Calculated properties

Ag2CdSiS4 (I-42m)
functional: r²SCAN
u_rms of S along c at 298 K: 0.123 angstrom
square root of the mean-square displacement (MSD) of S along an axis normal to c at 298 K: 0.127 angstrom

Y8Sc7MoO24(01-1) slab (P-1)
functional: r²SCAN
remark: may be polar
surface energy: 1.69 J/m^2